Calculated properties

1. HfNbCN (P-6m2): DFT-PBEsol cell volume V 52.93 Å³, number of atoms in the cell 4
2. NaBeN (R3m): vdW-DF3-opt2 cell volume V (hexagonal axes) 95.85 Å³, number of formula units Z 3
3. NiSnP2O8 (Pmc21): PBE+U cell volume V (24 atoms) 291.4 Å³
4. Sc2As (P4/nmm): BEEF-vdW cell volume V 120.2 Å³, number of atoms in the cell 6, volume per atom 20.03 Å³